C21H12OS2 [P2/c] was studied in BEEF-vdW, where its unit cell volume equals 851.1 Å³ and its number of formula units Z equals 2.

Be2PN3 [Cmc21] was studied in rMS-RPBEl, where its unit cell volume equals 191.4 Å³ and its number of formula units Z equals 4.

Within PET-MAD-S 1.6 (machine-learned potential), In2AlN3 [P-3m1] is found to have a unit cell volume (Z = 1) of 66.73 Å³.

AuGa [P-6m2] was studied in PBEsol, where its unit cell volume equals 37.34 Å³, its number of atoms in the cell equals 2 and its volume per atom equals 18.67 Å³.

InWN3 [C2/m] was studied in r²SCAN, where its unit cell volume (Z = 4) equals 269.8 Å³.

Within r²SCAN, ZrNb2Mn9 [R-3m] is found to have a unit cell volume (hexagonal axes) of 538.2 Å³ and a number of formula units Z of 3.

α-Ti [P63/mmc] was studied in revTPSS, where its unit cell volume (2 atoms) equals 33.88 Å³.

LiPtPd2 [Cmmm] was studied in r²SCAN, where its unit cell volume (8 atoms) equals 113.7 Å³.

Within PBEsol, B2 AuZn is found to have a unit cell volume (Z = 1) of 30.66 Å³ and a volume per atom of 15.33 Å³.

KLi2CuMo2O8 [P-3] was studied in r²SCAN, where its unit cell volume equals 180.5 Å³, its number of atoms in the cell equals 14 and its volume per atom equals 12.89 Å³.

Ba2LaAu3O7 [Pmmm] was studied in PBEsol, where its unit cell volume equals 208.2 Å³ and its number of formula units Z equals 1.

Within PET-OMAD-S (machine-learned potential), Ca2Mg2SiGe5 [Pm] is found to have a unit cell volume of 236.1 Å³ and a number of formula units Z of 1.

Nb6CoGe [Pm-3] was studied in r²SCAN, where its unit cell volume equals 133.7 Å³ and its number of formula units Z equals 1.

Se2S10 [C2/m] was studied in r2SCAN+D4, where its unit cell volume (Z = 2) equals 654.7 Å³.

Within r2SCAN+SOC, Pt3Ir3GeSi2 [P-62m] is found to have a unit cell volume (Z = 1) of 131.2 Å³.

WAlN2 [Pmm2] was studied in RPBE, where its unit cell volume (4 atoms) equals 39.64 Å³.

CdZn3Se4 [P-4m2] was studied in HSE06, where its unit cell volume equals 196.1 Å³ and its number of formula units Z equals 1.

Within PET-OMat-S+D3(BJ) (machine-learned potential), SbCl3 [Ama2] is found to have a unit cell volume of 524.2 Å³ and a number of atoms in the cell of 16.

Within PET-OMat-S (machine-learned potential), Mg2RuRhNi4C2 [I4/mmm] is found to have a unit cell volume of 236.1 Å³, a number of formula units Z of 2 and a volume per atom of 11.81 Å³.

Within HSEsol, PbMg2O4 [P4122] is found to have a unit cell volume (28 atoms) of 333.5 Å³ and a volume per atom of 11.91 Å³.

Within PET-MAD-S 1.6 (machine-learned potential), Ta2MoN3 [P-6m2] is found to have a unit cell volume (Z = 1) of 63.29 Å³.

Within r²SCAN, Cs [Im-3m] is found to have a unit cell volume of 246.7 Å³, a number of atoms in the cell of 2 and a volume per atom of 123.4 Å³.

Within PBEsol, BaCa3Zn4Ge4 [C2/m] is found to have a unit cell volume (24 atoms) of 538.9 Å³.

Within r2SCAN+rVV10, NaRhS2 [P63/mmc] is found to have a unit cell volume of 141.9 Å³ and a number of atoms in the cell of 8.